SevenNet-0+D3(BJ) (machine-learned potential) gives scandium orthoniobate (#115) a cell volume of 62.81 Å³ and a number of atoms in the cell of 6.
PET-OMAD-S (machine-learned potential) gives AlNb₆Sb (#200) a cell volume of 140.4 Å³ and a number of formula units Z of 1.
N12 predicts that ZnMgCu₇Ca₃ (#160) has a cell volume (hexagonal axes, 36 atoms) of 611.1 Å³.
r2SCAN+rVV10 gives AgY₂LiTe₄ (#81) a cell volume of 237.2 Å³ and a number of formula units Z of 1.
MS-B86bl gives ZrHf₃O₂Te₂ (#156) a cell volume of 139.1 Å³ and a number of formula units Z of 1.
PET-OMat-S (machine-learned potential) predicts that Cr3Hf2ZrN6 (Amm2) has a cell volume (Z = 2) of 254.6 Å³.
DFT (r2SCAN) predicts that Ag₃RbI₆ (#65) has a cell volume (Z = 2) of 759.1 Å³.
DFT (r2SCAN) gives zinc oxysulphate (#11) a cell volume (Z = 2) of 345.2 Å³.
r2SCAN+rVV10 gives AlBiSe₃ (#160) a cell volume (hexagonal axes) of 374.8 Å³, a number of atoms in the cell of 15 and a volume per atom of 24.99 Å³.
PET-OMAD-S (machine-learned potential) gives ZnSn₂PbS₄ (#10) a cell volume of 176.8 Å³ and a number of formula units Z of 1.
MS-B86bl gives NbFePt2 (P4/mmm) a cell volume of 58.01 Å³ and a number of atoms in the cell of 4.
r2SCAN+rVV10 gives Gd₂BaS₄ (#62) a cell volume (28 atoms) of 728.0 Å³.
DFT (LDA) gives CaBiSbF8 (Cm) a cell volume (Z = 2) of 303.7 Å³.
DFT-PBEsol predicts that rhombohedral Al4C3 (R-3m) has a cell volume (hexagonal axes, 21 atoms) of 243.8 Å³.
DFT-PBE predicts that In3Ga4AlSb8 (Pm) has a cell volume (16 atoms) of 517.9 Å³ and a volume per atom of 32.37 Å³.
r2SCAN+D4 predicts that FrTlCl3 (Fm-3m) has a cell volume of 1387 Å³ and a number of formula units Z of 8.